Calculated properties

When MgLaNi2Sb2 (P-3m1) is calculated with PET-OMat-S (machine-learned potential), the incompressibility is 85 GPa.
We ran r2SCAN+rVV10 on rhombohedral La₂GeTe (R3̄m) and found that its net magnetization is 0.0 μB/atom.
We ran r2SCAN with HSE06 band edges on O vacancy in calcite-type ScBO3 (R-3c) (in the growth that favours it most) and found that its formation energy for E_F in the middle of the band gap is 1.58 eV.
When tetragonal Cs₂MnI₅ (P4/mmm) is calculated with r2SCAN+U+rVV10, the N_3d(E_F) of Mn in states/(eV·Mn atom) is 0.19 and the N_5p(E_F) of I in states/(eV·I atom) is 0.49.
We ran r2SCAN on NiRu5Ga6 (Immm) and found that its average interband dielectric loss factor ε″ over the 800–2500 nm band is 20.
When monoclinic Rb₂Al₆Ge₂Sb₃As (Pm) is calculated with HSE06, the ΔE_f is -0.3 eV atom⁻¹.
When orthorhombic Pb₃ZrTi₂O₉ (Pmm2) is calculated with r2SCAN, the percent expansion of the a axis for 1% volume expansion is -0.04, the percentage b-axis strain at 1% volumetric strain is -0.03 and the % change in c per 1% change in cell volume is 1.07.
When alpha-CO (P213) is calculated with LDA, the stiffness matrix element C11 is 11.19 GPa, the stiffness matrix element C12 is 19.04 GPa and the stiffness matrix element C44 is 0.97 GPa. In experiments on it, the C11 is 2.41 GPa (α, 61 K, ultrasonic) and the C12 is 1.44 GPa (α, 61 K, ultrasonic).